Calculated properties

[PBEsol] Ca3Pd (Cmcm): unit cell volume = 482.7 Å³, number of atoms in the cell = 16
[PET-OMAD-S (machine-learned potential)] Pb3 Se1 Sn2 Te4 (I4/mmm): unit-cell volume (Z = 2) = 629.7 Å³
[rev-vdW-DF2] graphite (C) (P63/mmc): unit cell volume (4 atoms) = 34.63 Å³
[r2SCAN] C2 N1 Ti3 (Immm): cell volume (12 atoms) = 118.8 Å³
[r2SCAN+U] K8Co3O8 (C2/m): unit cell volume = 779.8 Å³, number of formula units Z = 2
[PET-MAD-S 1.6+D3(BJ) (machine-learned potential)] GaAlP2 (P21/m): volume of the conventional unit cell = 163.1 Å³, number of formula units Z = 2, volume per atom = 20.39 Å³
[r2SCAN+D4] NaH3Se2O6 (P21/c): cell volume (Z = 2) = 279.1 Å³, volume per atom = 11.63 Å³
[r2SCAN] YPd2Sb (P63/mmc): cell volume V (8 atoms) = 161.6 Å³